Calculated properties

Formula & Symmetry & Case & Functional & Remark & Formation energy (E$_{F}$ = E$_{g}$/2) [eV] \\
\hline
YAl$_{7}$N$_{8}$ & Cm, No. 8 & magnesium atom occupying an aluminum lattice site, site 2a at 0.1 0 0.67, in the growth that favours it most & r2SCAN with HSE06 band edges & further charges may be stable & 0.09 \\
Ba$_{2}$LaSbO$_{6}$ & R-3, No. 148 & missing barium atom, in the growth that favours it most & r2SCAN with HSE06 band edges & further charges may be stable & -0.36 \\
Ca$_{8}$AsP$_{3}$I$_{4}$ & R-3m, No. 166 & carbon atom occupying a phosphorus lattice site, in the growth that favours it most & r2SCAN+rVV10 with HSE06 band edges & - & 1.57 \\
IGZO & R3m, No. 160 & cobalt atom occupying a zinc lattice site, in the growth that favours it most & r2SCAN with HSE06 band edges & - & -0.33 \\
W$_{2}$SeS$_{3}$ & Pm, No. 6 & nitrogen atom occupying a selenium lattice site, in the growth that favours it most & r2SCAN+rVV10 with HSE06 band edges & - & 0.75 \\
Hf$_{2}$N$_{2}$S & P-3m1, No. 164 & iron atom occupying a hafnium lattice site, in the growth that favours it most & r2SCAN with HSE06 band edges & further charges may be stable & 2.36 \\
Mg6CdZnO8 & P4/mmm & O vacancy, site 2f at 0 0.5 0, in the growth that favours it most & r2SCAN with HSE06 band edges & further charges may be stable & 1.64 \\
Cs2CdSn3Se8 & P212121 & Sn vacancy, site 4a at 0.24 0.44 0.32, in the growth that favours it most & r2SCAN+rVV10 with HSE06 band edges & further charges may be stable & 1.50 \\
Ag$_{2}$InGaTe$_{4}$ & I-4, No. 82 & missing indium atom, in the growth that favours it most & r2SCAN+rVV10 with HSE06 band edges & further charges may be stable & 1.56 \\
chalcopyrite MgSiP2 & I-42d & C on P's site, in the growth that favours it most & r2SCAN with HSE06 band edges & further charges may be stable & 2.22 \\
diamond (carbon) & - & manganese interstitial, in the growth that favours it most & r2SCAN with HSE06 band edges & - & 15.21 \\
K2LiGaF6 & Fm-3m & Li on K's site, in the growth that favours it most & r2SCAN with HSE06 band edges & - & 0.71 \\
MgHf$_{2}$O$_{5}$ & Cmcm, No. 63 & lithium atom occupying a magnesium lattice site, in the growth that favours it most & r2SCAN with HSE06 band edges & - & -0.17 \\
MoS2 & P63/mmc & Ni on Mo's site, in the growth that favours it most & r2SCAN+rVV10 with HSE06 band edges & The perfect crystal gains by a distortion that a defect or a carrier set off in another calculation, so it is probably unstable at 0 K, and these numbers are for the undistorted form & 3.00 \\
TlBiS2 & R-3m & interstitial H, in the growth that favours it most & r2SCAN+rVV10 with HSE06 band edges & further charges may be stable & 1.33 \\
RbNa$_{2}$BO$_{3}$ & Pmmn, No. 59 & sodium on the rubidium site, in the growth that favours it most & r2SCAN with HSE06 band edges & - & 0.31 \\
Cu$_{2}$HgSnSe$_{3}$S & Cm, No. 8 & iron atom occupying a tin lattice site, in the growth that favours it most & r2SCAN with HSE06 band edges & further charges may be stable & 0.98 \\
CaGa$_{2}$P$_{2}$ & P6$_{3}$/mmc, No. 194 & sulfur atom occupying a phosphorus lattice site, in the growth that favours it most & r2SCAN with HSE06 band edges & - & 2.07 \\
phosphorus(V) oxide & Fdd2, No. 43 & copper interstitial, in the growth that favours it most & r2SCAN with HSE06 band edges & - & 1.45 \\
ErBi$_{2}$O$_{4}$Cl & P4/mmm, No. 123 & missing oxygen atom, in the growth that favours it most & r2SCAN with HSE06 band edges & further charges may be stable & -0.69 \\
wurtzite-stannite Ag$_{2}$HgSnSe$_{4}$ & - & silver on the mercury site, in the growth that favours it most & r2SCAN+rVV10 with HSE06 band edges & - & 0.37 \\
bismuth platinate & Fd-3m, No. 227 & platinum on the bismuth site, in equilibrium with the phases into which the crystal would decompose & r2SCAN with HSE06 band edges & - & 1.40 \\
Ba$_{2}$Bi$_{2}$O$_{5}$ & P2$_{1}$/c, No. 14 & lead atom occupying a bismuth lattice site, in the growth that favours it most & r2SCAN with HSE06 band edges & - & 0.15 \\
Cd3SeS2 & Fdd2 & Co on Cd's site, site 16b at 0.01 0.08 0.5, in the growth that favours it most & r2SCAN+rVV10 with HSE06 band edges & further charges may be stable & 0.24 \\
MgHgTe$_{2}$ & I-42d, No. 122 & lithium atom occupying a mercury lattice site, in the growth that favours it most & r2SCAN+rVV10 with HSE06 band edges & further charges may be stable & 0.25 \\
Bi$_{2}$AsS$_{2}$ & C2/m, No. 12 & phosphorus atom occupying a sulfur lattice site, site 4i at 0.47 0 0.76, in the growth that favours it most & r2SCAN+rVV10 with HSE06 band edges & - & 0.58 \\
BiSbTe$_{3}$ & P2/m, No. 10 & missing tellurium atom, site 2n at 0.28 0.5 0.36, in the growth that favours it most & r2SCAN+rVV10 with HSE06 band edges & further charges may be stable & 1.45 \\
RbSbS$_{2}$ & P-1, No. 2 & nitrogen atom occupying a sulfur lattice site, site 2i at 0.29 0.38 0.62, in the growth that favours it most & r2SCAN+rVV10 with HSE06 band edges & - & 2.58 \\
ullmannite-type BiIrSe & - & phosphorus atom occupying a selenium lattice site, in the growth that favours it most & r2SCAN with HSE06 band edges & - & 0.83 \\
Sr$_{4}$SeS$_{3}$ & C2/m, No. 12 & chlorine atom occupying a sulfur lattice site, site 2d at 0 0.5 0.5, in the growth that favours it most & r2SCAN+rVV10 with HSE06 band edges & - & -1.42 \\
BiInSe$_{3}$ & R3m, No. 160 & terbium atom occupying a bismuth lattice site, in the growth that favours it most & r2SCAN+rVV10 with HSE06 band edges & - & 0.37 \\
ilmenite-type ZnGeO3 & R-3 & F on O's site, in the growth that favours it most & r2SCAN with HSE06 band edges & - & -0.49 \\